| formula | symmetry | theory | result |
|---|---|---|---|
| Ag₂ZnSnTeS₃ | Cm | r2SCAN+rVV10 | elastic constant C11 90.2 GPa; elastic constant C12 29.8 GPa; elastic constant C13 54.2 GPa; elastic constant C22 89.2 GPa; elastic constant C23 47.8 GPa; elastic constant C33 81.9 GPa |
| La₂Ir₄ZnGa₃ | P4̄m2 | r2SCAN | elastic constant C11 209 GPa; elastic constant C12 90.8 GPa; elastic constant C13 122 GPa; elastic constant C33 200 GPa; elastic constant C44 36.3 GPa; elastic constant C66 41.9 GPa |
| BiCuO₃ | P2₁/c | r2SCAN | elastic constant C46 -4.2 GPa |
| Mg₂Ag₃Zn₃ | Pmmm | r2SCAN | elastic constant C44 58.3 GPa; elastic constant C55 55.8 GPa; elastic constant C66 42.6 GPa |
| LaCuSb | P6₃/mmc | r2SCAN | elastic constant C11 132 GPa; elastic constant C12 37.6 GPa; elastic constant C13 49.9 GPa; elastic constant C33 103 GPa; elastic constant C44 54.5 GPa |
| Mg₄In₂Ga₃ | C2/m | r2SCAN | elastic constant C11 82.7 GPa; elastic constant C12 36.2 GPa; elastic constant C13 43.5 GPa; elastic constant C22 63.0 GPa; elastic constant C23 47.1 GPa; elastic constant C33 56.6 GPa |
| C26H20Mn2N4O12P2 | P-1 | r2SCAN+rVV10 | elastic constant C45 3.2 GPa; elastic constant C46 -2.0 GPa; elastic constant C56 -2.4 GPa |
| RaO | Fm-3m | r2SCAN | elastic constant C11 116 GPa; elastic constant C12 43.2 GPa; elastic constant C44 29.7 GPa |
| Sc₅TaC₄ | C2/m | r2SCAN | elastic constant C11 296 GPa; elastic constant C12 65.8 GPa; elastic constant C13 52.1 GPa; elastic constant C22 298 GPa; elastic constant C23 63.4 GPa; elastic constant C33 241 GPa |
| Ruddlesden-Popper K₃Mn₂F₇ | - | r2SCAN+U | elastic constant C11 105 GPa; elastic constant C12 28.3 GPa; elastic constant C13 32.6 GPa; elastic constant C33 96.6 GPa; elastic constant C44 19.2 GPa; elastic constant C66 20.3 GPa |
| Mn3C | Cmcm | r2SCAN | elastic constant C11 261 GPa; elastic constant C12 44.5 GPa; elastic constant C13 100 GPa; elastic constant C22 172 GPa; elastic constant C23 61.3 GPa; elastic constant C33 167 GPa |
| Ca₂Rh₂Si | C2/c | r2SCAN | elastic constant C44 29.6 GPa; elastic constant C55 38.8 GPa; elastic constant C66 33.9 GPa; elastic constant C15 -18.0 GPa; elastic constant C25 2.7 GPa; elastic constant C35 -8.4 GPa |